DFT results

Calculations on CsSr(N3)3 (space group C2/c) with DFT-r2SCAN yield a Sr quadrupolar coupling constant C$_Q$ (absolute value) of 15.3 MHz and a frequency of the uppermost Sr NQR line of 2.43 MHz. With DFT-r2SCAN, we obtain for Ca$_2$Rh$_4$InSb$_3$ (space group #115) an In quadrupolar coupling constant C$_Q$ (absolute value) of 134 MHz and a frequency of the uppermost In NQR line of 22.4 MHz. With DFT-r2SCAN, we obtain for BaPtCuIn$_5$ (space group #44) a Cu quadrupolar coupling constant C$_Q$ (absolute value) of 6.34 MHz and a frequency of the uppermost Cu NQR line of 3.27 MHz. With DFT-r2SCAN, we obtain for TaPd$_5$Zn (space group #123) a Zn quadrupolar coupling constant C$_Q$ (absolute value) of 4.29 MHz and a frequency of the uppermost Zn NQR line of 1.29 MHz. Calculations on C22H32Cl2Cu2N6O10 (space group P-1) with r2SCAN+rVV10 yield a Cl quadrupolar coupling constant C$_Q$ (absolute value) of 0.825 MHz and a frequency of the uppermost Cl NQR line of 0.429 MHz. Calculations on Tl$_2$PbIn$_2$I$_6$ (space group #12) with r2SCAN+rVV10 yield an In quadrupolar coupling constant C$_Q$ (absolute value) of 15.3 MHz and a frequency of the uppermost In NQR line of 2.54 MHz. Calculations on Sc$_2$Ru$_3$Zn (space group #166) with DFT-r2SCAN yield a Ru quadrupolar coupling constant C$_Q$ (absolute value) of 54.3 MHz, a frequency of the uppermost Ru NQR line of 15.0 MHz, an EFG tensor eigenvalue V$_{zz}$ for Zn of -6.39 ×10²¹ V/m², a η of the EFG at Zn of 0.00, a Zn quadrupolar coupling constant C$_Q$ (absolute value) of 18.8 MHz and a frequency of the uppermost Zn NQR line of 5.65 MHz. Calculations on jadeite (NaAlSi$_2$O$_6$) with DFT-r2SCAN yield an Al quadrupolar coupling constant C$_Q$ (absolute value) of 1.21 MHz, a frequency of the uppermost Al NQR line of 0.324 MHz, an EFG tensor eigenvalue V$_{zz}$ for Si of -3.24 ×10²¹ V/m² and a η of the EFG at Si of 0.20. With r2SCAN+rVV10, we obtain for La2ScSb2 (space group P4/mbm) a Sc quadrupolar coupling constant C$_Q$ (absolute value) of 0.420 MHz, a frequency of the uppermost Sc NQR line of 0.090 MHz, an EFG tensor eigenvalue V$_{zz}$ for Sb of -4.44 ×10²¹ V/m², a η of the EFG at Sb of 0.51, a Sb quadrupolar coupling constant C$_Q$ (absolute value) of 58.3 MHz and a frequency of the uppermost Sb NQR line of 16.7 MHz. With r2SCAN+rVV10, we obtain for SrBrCl (space group P21/m) a Br quadrupolar coupling constant C$_Q$ (absolute value) of 13.9 MHz, a frequency of the uppermost Br NQR line of 7.05 MHz, an EFG tensor eigenvalue V$_{zz}$ for Cl of -1.64 ×10²¹ V/m², a η of the EFG at Cl of 0.38, a Cl quadrupolar coupling constant C$_Q$ (absolute value) of 3.25 MHz and a frequency of the uppermost Cl NQR line of 1.66 MHz. Calculations on AlSnSbO$_6$ (space group #163) with DFT-r2SCAN yield an O quadrupolar coupling constant C$_Q$ (absolute value) of 6.57 MHz and a frequency of the uppermost O NQR line of 1.80 MHz. With DFT-r2SCAN, we obtain for GdNbO$_4$ (space group #13) a Nb quadrupolar coupling constant C$_Q$ (absolute value) of 92.7 MHz and a frequency of the uppermost Nb NQR line of 15.4 MHz. With r2SCAN+U, we obtain for Mn$_3$TiO$_8$ (space group #186) a Ti quadrupolar coupling constant C$_Q$ (absolute value) of 10.5 MHz and a frequency of the uppermost Ti NQR line of 2.25 MHz. With DFT-r2SCAN, we obtain for LaNiCuIn2 (space group P4/nmm) a Ni quadrupolar coupling constant C$_Q$ (absolute value) of 0.609 MHz, a frequency of the uppermost Ni NQR line of 0.305 MHz, an EFG tensor eigenvalue V$_{zz}$ for Cu of 1.12 ×10²¹ V/m², a η of the EFG at Cu of 0.00, a Cu quadrupolar coupling constant C$_Q$ (absolute value) of 5.95 MHz and a frequency of the uppermost Cu NQR line of 2.97 MHz. Calculations on Hf$_2$ZrFe$_9$ (space group #166) with DFT-r2SCAN yield a Zr quadrupolar coupling constant C$_Q$ (absolute value) of 27.8 MHz and a frequency of the uppermost Zr NQR line of 8.35 MHz. With r2SCAN+rVV10, we obtain for TlGeI$_2$Br (space group #108) a Br quadrupolar coupling constant C$_Q$ (absolute value) of 238 MHz and a frequency of the uppermost Br NQR line of 119 MHz. With DFT-r2SCAN, we obtain for TiVMoZn (space group P4mm) a V quadrupolar coupling constant C$_Q$ (absolute value) of 0.208 MHz, a frequency of the uppermost V NQR line of 0.045 MHz, an EFG tensor eigenvalue V$_{zz}$ for Mo of 5.59 ×10²¹ V/m², a η of the EFG at Mo of 0.00, a Mo quadrupolar coupling constant C$_Q$ (absolute value) of 2.97 MHz and a frequency of the uppermost Mo NQR line of 0.892 MHz. Calculations on LiLa$_2$AgO$_2$S$_2$ (space group #115) with DFT-r2SCAN yield a S quadrupolar coupling constant C$_Q$ (absolute value) of 5.67 MHz and a frequency of the uppermost S NQR line of 3.08 MHz. Calculations on BaNi$_2$Al$_5$ (space group #71) with DFT-r2SCAN yield a Ni quadrupolar coupling constant C$_Q$ (absolute value) of 4.83 MHz and a frequency of the uppermost Ni NQR line of 2.50 MHz. With r2SCAN+rVV10, we obtain for Sr$_2$BiAlSe$_5$ (space group #36) an Al quadrupolar coupling constant C$_Q$ (absolute value) of 4.48 MHz and a frequency of the uppermost Al NQR line of 1.31 MHz. Calculations on K$_2$ZrTe$_3$O$_{12}$ (space group #166) with DFT-r2SCAN yield a Zr quadrupolar coupling constant C$_Q$ (absolute value) of 17.4 MHz, a frequency of the uppermost Zr NQR line of 5.23 MHz, an EFG tensor eigenvalue V$_{zz}$ for Te of -18.0 ×10²¹ V/m² and a η of the EFG at Te of 0.26. With DFT-r2SCAN, we obtain for Cr$_2$CoB$_2$ (space group #65) a Co quadrupolar coupling constant C$_Q$ (absolute value) of 26.5 MHz, a frequency of the uppermost Co NQR line of 5.68 MHz and an EFG tensor eigenvalue V$_{zz}$ for B of -0.02 ×10²¹ V/m². With r2SCAN+U, we obtain for ZnCr(BO$_3$)$_2$ (space group #148) a Cr quadrupolar coupling constant C$_Q$ (absolute value) of 29.6 MHz, a frequency of the uppermost Cr NQR line of 14.8 MHz, an EFG tensor eigenvalue V$_{zz}$ for B of 2.82 ×10²¹ V/m², a η of the EFG at B of 0.00, a B quadrupolar coupling constant C$_Q$ (absolute value) of 2.77 MHz and a frequency of the uppermost B NQR line of 1.39 MHz. Calculations on Sr$_2$N$_2$F (space group #15) with DFT-r2SCAN yield a N quadrupolar coupling constant C$_Q$ (absolute value) of 2.29 MHz, a frequency of the uppermost N NQR line of 1.94 MHz, an EFG tensor eigenvalue V$_{zz}$ for F of -0.94 ×10²¹ V/m² and a η of the EFG at F of 0.28. With r2SCAN+U, we obtain for LuCoO$_3$ perovskite (space group #62) a Co quadrupolar coupling constant C$_Q$ (absolute value) of 17.0 MHz and a frequency of the uppermost Co NQR line of 3.25 MHz. With r2SCAN+rVV10, we obtain for Sr$_2$NpTe$_4$ (space group #55) a Sr quadrupolar coupling constant C$_Q$ (absolute value) of 22.0 MHz and a frequency of the uppermost Sr NQR line of 3.48 MHz. Calculations on HfCuZn11 (space group C2/m) with DFT-r2SCAN yield a Cu quadrupolar coupling constant C$_Q$ (absolute value) of 5.42 MHz and a frequency of the uppermost Cu NQR line of 2.81 MHz. With r2SCAN+U, we obtain for KLiPuO$_3$ (space group #11) a Li quadrupolar coupling constant C$_Q$ (absolute value) of 0.104 MHz and a frequency of the uppermost Li NQR line of 0.055 MHz. With r2SCAN+rVV10, we obtain for LuScS$_2$Br$_2$ (space group #25) a Sc quadrupolar coupling constant C$_Q$ (absolute value) of 4.02 MHz and a frequency of the uppermost Sc NQR line of 0.815 MHz. Calculations on K$_2$ZrF$_6$ (space group #15) with DFT-r2SCAN yield a Zr quadrupolar coupling constant C$_Q$ (absolute value) of 44.9 MHz and a frequency of the uppermost Zr NQR line of 12.2 MHz. With DFT-r2SCAN, we obtain for LaCo$_2$B$_2$C (space group #139) a Co quadrupolar coupling constant C$_Q$ (absolute value) of 49.3 MHz, a frequency of the uppermost Co NQR line of 10.6 MHz, an EFG tensor eigenvalue V$_{zz}$ for B of -1.10 ×10²¹ V/m², a η of the EFG at B of 0.00, a B quadrupolar coupling constant C$_Q$ (absolute value) of 1.08 MHz and a frequency of the uppermost B NQR line of 0.538 MHz. Calculations on RbSrSb (space group #62) with r2SCAN+rVV10 yield a Sr quadrupolar coupling constant C$_Q$ (absolute value) of 17.1 MHz, a frequency of the uppermost Sr NQR line of 2.81 MHz, an EFG tensor eigenvalue V$_{zz}$ for Sb of 2.20 ×10²¹ V/m², a η of the EFG at Sb of 0.13, a Sb quadrupolar coupling constant C$_Q$ (absolute value) of 28.9 MHz and a frequency of the uppermost Sb NQR line of 8.65 MHz.